DFT results

| Crystal | Space group | Functional | Remark | Result |
|---|---|---|---|---|
| Cs2Li2UTe4 | C2/m | r2SCAN+rVV10 | - | E_hull 0.0 meV atom⁻¹; cohesive energy of the solid 3.57 eV atom⁻¹; calculated density 5.36 g/cm^3; E_form (SOC) -1.256 eV atom⁻¹ |
| Na2HoPuTe4 | P2/m | r2SCAN+rVV10 | 4f levels left out | E_hull 1 meV atom⁻¹; calculated density 6.35 g/cm^3; non-4f contribution to the total magnetic moment 0.00 μB per formula unit |
| CsSrNpCl6 | P-31c | r2SCAN+U | - | E_hull 54 meV atom⁻¹; calculated density 3.11 g/cm^3 |
| AgMgPuCl6 | P-31c | r2SCAN+U | - | E_hull 40 meV atom⁻¹; calculated density 4.21 g/cm^3 |
| Cs2CeCl8 | C2/m | r2SCAN+rVV10 | - | E_hull 45 meV atom⁻¹; cohesive energy of the solid 3.47 eV atom⁻¹; calculated density 3.02 g/cm^3 |
| Ba2(CN2)F2 | P-3m1 | DFT-r2SCAN | - | E_hull 6 meV atom⁻¹; cohesive energy of the solid 5.61 eV atom⁻¹; calculated density 4.15 g/cm^3 |
| Mg2CoNpO6 | R3 | r2SCAN+U | - | E_hull 39 meV atom⁻¹; calculated density 6.41 g/cm^3; E_form (SOC) -2.741 eV atom⁻¹ |
| HfI2Br2 | P2/c | r2SCAN+rVV10 | - | E_hull 8 meV atom⁻¹; cohesive energy of the solid 3.80 eV atom⁻¹; calculated density 5.39 g/cm^3; E_form (SOC) -1.279 eV atom⁻¹ |
| KLiY2O4 | Cmcm | DFT-r2SCAN | - | E_hull 3 meV atom⁻¹; cohesive energy of the solid 5.85 eV atom⁻¹; calculated density 4.22 g/cm^3 |
| La2ZnRuO6 | P2_1/m | DFT-r2SCAN | - | E_hull 28 meV atom⁻¹; cohesive energy of the solid 5.82 eV atom⁻¹; calculated density 7.12 g/cm^3 |
| NaCaMgFeSi4O12 | C2 | r2SCAN+U | - | E_hull 0.0 meV atom⁻¹; calculated density 3.42 g/cm^3 |
| CsRbRuF6 | P312 | DFT-r2SCAN | - | E_hull 67 meV atom⁻¹; cohesive energy of the solid 3.99 eV atom⁻¹; calculated density 3.48 g/cm^3 |
| RbU(BO3)2 | R-3 | r2SCAN+U | - | E_hull 12 meV atom⁻¹; calculated density 4.93 g/cm^3 |
| LiV(HPO4)2 | P2_12_12 | r2SCAN+U | - | E_hull 4 meV atom⁻¹; calculated density 2.95 g/cm^3 |
| C14H13NO3S | P-1 | r2SCAN+rVV10 | - | E_hull 215 meV atom⁻¹; cohesive energy of the solid 5.02 eV atom⁻¹; calculated density 1.51 g/cm^3 |
| Ba2PaOsO8 | P-1 | DFT-r2SCAN | - | E_hull 79 meV atom⁻¹; cohesive energy of the solid 6.06 eV atom⁻¹; calculated density 6.11 g/cm^3; E_form (SOC) -2.626 eV atom⁻¹ |